Computed values

- amorphous B₀.₈₈₄N₀.₁₁₆:H (31 at.% H, 1.175 g/cm3): r²SCAN+rVV10 (remark: a learned potential made the glass) calculated pressure -0.5 GPa
- beryllium indium sulfide BeIn₂S₄ in I4̄2m, 600 K: r2SCAN cubic-to-harmonic force ratio in percent at classical thermal displacements 25, percent 4-phonon contribution to τ⁻¹ of heat-carrying phonons 15, percent of lattice heat conduction due to interband phonon tunneling 2
- CoGeSTe in Cm, in the SnGeSTe lattice: PBEsol+DMFT largest long-lived d-shell local moment in the paramagnetic state 1.545 Bohr magnetons, largest unscreened (instantaneous) d-shell local moment 1.804 Bohr magnetons
- magnesium bismuth oxide MgBi₄O₈ in P1̄: HSE06 lowest q = 0 optical phonon frequency ν_opt (minus sign if imaginary) 27.37 cm⁻¹
- P63/mmc Ti3Al(10-10) on Pbcm PbO(100): r²SCAN+rVV10 (remark: this method failed a lab check: work of separation) work of separation (WoS) 1.17 J/m^2
- rubidium nickel neptunium selenide RbNiNpSe₃ in P2₁/m: r²SCAN+rVV10 Ni 3d PDOS at EF (states/eV/Ni atom) 0.44, Np 6d PDOS at EF (states/eV/Np atom) 0.062, Np 5f PDOS at EF (states/eV/Np atom) 0.72, Se 4p PDOS at EF (states/eV/Se atom) 0.11
- MgZrTeO₆ in P3̄1c: r2SCAN hull distance 115 meV/atom, E_coh 5.28 eV/atom, ρ_calc 5.22 g cm⁻³, formation energy with SOC -2.307 eV/atom
- intermetallic Nb₅Cr₄Fe in P4/mmm, (110) facet, 4.3 Å slab: r2SCAN density of states N(E) averaged over approximately EF ± 0.2 eV 0.821 states/eV per atom, spin polarization ratio near the Fermi energy -16.51 %, largest local spin magnetic moment μ_spin 2.571 Bohr magnetons